First-principles data

Task: estimate the r2SCAN result for Zn₃MoN₄ in Pmn2₁.
Answer: bulk modulus B 160 GPa

Task: estimate the r2SCAN result for MnNi₃Al₄ in R-3m.
Answer: volume per atom 14 A^3/atom